Computed values

compound & space group & system & functional & result \\
\hline
AgCuCrF6 & C2/c & absolute temperature 300 K & r2SCAN+U & lattice thermal conductivity κL in the a direction 1.5 W/m-K; lattice thermal conductivity κl in the b direction 1.4 W/m-K; phonon thermal conductivity parallel to c 0.75 W/m-K \\
Eu2FeN3 & P-1 & - & r²SCAN & distance between the nearest iron and nitrogen atoms 1.78 Å; distance between the nearest europium and nitrogen atoms 2.43 Å \\